formula	space group	method	result
Ga2PAs	P3m1, No. 156	hybrid DFT (HSE06)	unit cell volume (12 atoms) 259.7 Å³; volume per atom 21.64 Å³
NaBiZn2F8	Cmmm	DFT (r2SCAN)	unit cell volume (24 atoms) 331.4 Å³
iron(III) selenide (Fe2Se3)	Pmmn, No. 59	DFT (r2SCAN)	unit cell volume (Z = 2) 251.3 Å³
calcium lanthanum nitride Ca3La2N4	C2/m, No. 12	DFT (r2SCAN)	unit cell volume 641.9 Å³; number of formula units Z 4; volume per atom 17.83 Å³
9R-barium manganite	-	r2SCAN+U	unit cell volume (hexagonal axes) 584.1 Å³; number of atoms in the cell 45
magnesium indium carbide Mg6In2C	P4/mmm, No. 123	MACE-MPA-0 (machine-learned potential)	unit cell volume (Z = 1) 181.4 Å³
intermetallic CoIn2	Fddd, No. 70	DFT (PBEsol)	unit cell volume (48 atoms) 847.7 Å³; volume per atom 17.66 Å³
magnesium thiogallate (MgGa2S4)	I-4, No. 82	vdW-DF3-opt2	unit cell volume (Z = 2) 307.4 Å³
NaLaZr2O6	R3	hybrid DFT (HSE06)	unit cell volume (hexagonal axes) 405.9 Å³; number of atoms in the cell 30
Li5AgB6C6	R-3m, No. 166	DFT (r2SCAN)	unit cell volume (hexagonal axes, Z = 3) 430.9 Å³; volume per atom 7.980 Å³
indium gallium aluminum arsenide InGa4Al3As8	R3m, No. 160	PET-OMat-S (machine-learned potential)	unit cell volume (hexagonal axes) 1172 Å³; number of formula units Z 3
intermetallic Nb4Zn3	P6/mmm, No. 191	DFT (PBEsol)	unit cell volume 109.9 Å³; number of formula units Z 1